First-principles data

crystal & space group & method & result \\
\hline
BaLaFeNbO6 & Cm & GGA-PBEsol & cell volume 257.5 Å³; number of atoms in the cell 20 \\
Cu2MgSnTe4 & I-42m & r2SCAN+rVV10 & cell volume 472.3 Å³; number of formula units Z 2 \\
ZrRuN2 & R-3m & PET-OMat-S+D3(BJ) (machine-learned potential) & cell volume (hexagonal axes) 125.4 Å³; number of formula units Z 3 \\
C10H11N3O2 & P-1 & r2SCAN+rVV10 & cell volume 479.4 Å³; number of atoms in the cell 52 \\
HfZr5S6 & P-62m & SevenNet-0 (machine-learned potential) & cell volume (Z = 1) 240.6 Å³ \\
Cu3TaSeS2Te & Cm & AM05 & cell volume (16 atoms) 352.9 Å³ \\
Cd4Se2STe & Pmm2 & GGA-PBE & cell volume 242.3 Å³; number of formula units Z 1 \\
SrMgZn2Ge2 & P-3m1 & GGA-PBEsol & cell volume (6 atoms) 121.0 Å³ \\
CdSn4S5 & I4/mmm & MACE-MPA-0 (machine-learned potential) & cell volume (Z = 2) 517.1 Å³ \\
Si3BP5 & P1 & r2SCAN+rVV10 & cell volume 156.2 Å³; number of atoms in the cell 9 \\
Mn5Fe4Pd & P4/mmm & GGA-PBEsol & cell volume 113.8 Å³; number of atoms in the cell 10; volume per atom 11.38 Å³ \\
IrRhAg6 & P-6m2 & r²SCAN & cell volume 131.0 Å³; number of atoms in the cell 8 \\
MgSi2O5 & Cmcm & HSE & cell volume 302.5 Å³; number of formula units Z 4 \\
TiWZrC2 & R3m & PET-OMat-S (machine-learned potential) & cell volume (hexagonal axes, Z = 3) 193.3 Å³ \\
MnSb2O6 (manganese antimonate) & P-31m & DFT-LDA & cell volume (9 atoms) 105.0 Å³ \\
MoSnS4 & Cmmm & GGA-PBEsol & cell volume (Z = 2) 249.5 Å³; volume per atom 20.79 Å³ \\
K2TlNpO5 & Immm & r²SCAN & cell volume 332.1 Å³; number of atoms in the cell 18 \\
TaIr3 & P6_3/mmc & HSE & cell volume (8 atoms) 117.1 Å³ \\
In4NAs3 & Pmm2 & SevenNet-0 (machine-learned potential) & cell volume 207.4 Å³; number of atoms in the cell 8 \\
stishovite (silica) & P4_2/mnm & GGA-PBEsol & cell volume 47.42 Å³; number of atoms in the cell 6; volume per atom 7.904 Å³ \\
CoTa2O7 & P-1 & r2SCAN+U+rVV10 & cell volume (Z = 6) 665.4 Å³; volume per atom 11.09 Å³ \\
AcGaO3 & R3m & r2SCAN+rVV10 & cell volume (hexagonal axes, 15 atoms) 228.2 Å³; volume per atom 15.21 Å³ \\
Mg3ZnO4 & P-43m & vdW-DF3-opt1 & cell volume (8 atoms) 95.08 Å³ \\
Mn5GaN2 & Cmmm & r²SCAN & cell volume 191.2 Å³; number of atoms in the cell 16 \\
AcAs & Fm-3m & HSEsol & cell volume (8 atoms) 259.3 Å³ \\
Ca2FeH6 (calcium iron hydride) & Fm-3m & GGA-PBE & cell volume (36 atoms) 347.1 Å³ \\
LiCaAlBi2 & P3m1 & HSE & cell volume 140.4 Å³; number of atoms in the cell 5 \\
Hf2ZrS2Se2Te2 & C2/m & HSE06+D3(BJ) & cell volume 447.1 Å³; number of atoms in the cell 18; volume per atom 24.84 Å³ \\
Cs2SiS3 & C2/m & PET-MAD-S 1.6 (machine-learned potential) & cell volume (Z = 4) 809.6 Å³; volume per atom 33.73 Å³ \\
Fr3BrF2 & Immm & r2SCAN+rVV10 & cell volume (Z = 2) 435.2 Å³; volume per atom 36.27 Å³ \\
TaSi5Mo2Ru4 & I4/mmm & r2SCAN+SOC & cell volume (Z = 2) 322.1 Å³; volume per atom 13.42 Å³ \\
Ga2AlInO6 & Cm & r²SCAN & cell volume (20 atoms) 223.0 Å³ \\